Calculations on CoCrSe4 [P2/m] with r²SCAN+rVV10 yield a Co 3d orbital occupancy per atom of 7.7, a normalized first moment of the occupied Co 3d projected density of states about E_F of -1.75 eV, a Cr 3d orbital occupancy per atom of 4.9, a normalized first moment of the occupied Cr 3d projected density of states about E_F of -2.07 eV, a Se 4p orbital occupancy per atom of 4.3 and a normalized first moment of the occupied Se 4p projected density of states about E_F of -3.09 eV.

With r2SCAN, we obtain for Ni2La2AsP [P-6m2, No. 187] a La 5d orbital occupancy per atom of 2.1, a La 4f orbital occupancy per atom of 0.2, a normalized first moment of the occupied La 4f projected density of states about E_F of -1.92 eV, a Ni 3d orbital occupancy per atom of 8.9, a normalized first moment of the occupied Ni 3d projected density of states about E_F of -1.81 eV and an As 4s orbital occupancy per atom of 1.5.